Simulation summary

formula, symmetry, case, method, largest eigenvalue of the κ_l tensor at room temperature (HSE06 + BTE) [W/m-K], "isotopically pure mean κ_L at room temperature (HSE06, BTE) [W/m-K]", "Γ_4ph/Γ_total of heat-carrying modes (300 K, BTE, HSE06) [%]", "MFP below which phonons contribute 50% of κ_lat at room temperature (HSE06, BTE) [nm]", "a-axis lattice thermal conductivity at room temperature (BTE, HSE06) [W/m-K]", BTE-calculated LTC along the b axis at room temperature using HSE06 [W/m-K]
CsCuPTe2Se, "P21/c, no. 14", temperature: 300, HSE06, 0.40, 0.27, 21.0, 7.0, 0.29, 0.24
BaGeTeO6, "P312, no. 149", temperature: 300, HSE06, 9.96, 8.20, 6.0, 23.8, 9.96, 9.96